First-principles data

Within r²SCAN, the scandium iridium gallium germanide Sc3IrGa3Ge2 (No. 46) is found to have a net moment of 0.00 μB/formula unit. intermetallic Na2HgGa (No. 216) was studied in r²SCAN, where its net moment equals 0.00 μB/formula unit. CaMoAsO6 (No. 149) was studied in vdW-DF2, where its magnetic moment equals 0.00 μB per formula unit. Within r²SCAN, intermetallic Mn5Co2 (No. 166) is found to have a magnetic moment of 0.00 μB/formula unit. Within r2SCAN+D4, the tantalum niobium telluride Ta3NbTe8 (No. 164) (remark: the magnetic order is undecided) is found to have a magnetic moment per formula unit of 0.19 μB. Within r2SCAN+rVV10, the lutetium bismuth telluride LuBiTe3 (No. 166) is found to have a net magnetic moment per f.u. of 0.00 μB. the rubidium sodium phosphide Rb2NaP (No. 194) was studied in HSE, where its total spin moment equals 0.00 μB/formula unit. Within r2SCAN+U, the hafnium vanadium oxide HfV2O5 (No. 9) is found to have a total spin moment of 0.8 μB per formula unit. Within r²SCAN, La4Cu3IrO12 (P-1) is found to have a net magnetic moment of 2.06 μB/formula unit. TaW2Ge (P4/nmm) was studied in GGA-PBEsol, where its net magnetic moment per f.u. equals 0.00 μB. Within PBEsol+SOC, LiFeF4 (Cmmm) is found to have a total magnetic moment per formula unit of 0.00 μB. the cesium copper manganese telluride CsCu2Mn3Te6 (No. 12) was studied in r2SCAN+rVV10, where its net magnetic moment equals 12.01 μB per formula unit.